First-principles data

| formula | space group | case | theory | mean fractional linewidth ⟨Γ/ω⟩ at T = 300 K from the r2SCAN+U phonon Boltzmann equation [%] | proportion of κ_lat due to intermode phonon tunnelling at 300 K (Boltzmann transport, r²SCAN+U) [%] |
|---|---|---|---|---|---|
| CuCrO2 | No. 166 | temperature: 300 | Boltzmann equation in r2SCAN+U | 0.95 | 0.23 |
| Mn2GeO4 | No. 227 | temperature: 300 | Boltzmann equation in r2SCAN+U | 2.12 | 4.48 |
| CuZnO2 | No. 131 | temperature: 300 | Boltzmann equation in r2SCAN+U | 1.00 | 1.00 |